r²SCAN gives Sc$_{2}$Zr$_{5}$In (Amm2) a resistivity times mean free path along worst axis of 23.8 ×10⁻¹⁶ Ω m².
HSE gives YIn$_{2}$AlN$_{4}$ (P4/mmm) a calculated band gap of 1.09 eV.
HSE gives TaPaTl2O8 (Cmmm) a calculated least direct gap of 3.05 eV, a calculated band gap with spin-orbit coupling of 2.92 eV and a calculated least direct gap with spin-orbit coupling of 2.92 eV.
r2SCAN+U gives FeV$_{2}$O$_{6}$ (C2/m) a mean Bader charge (Fe) of 1.57 e, a mean Bader charge (V) of 2.34 e and a mean Bader charge (O) of -1.04 e.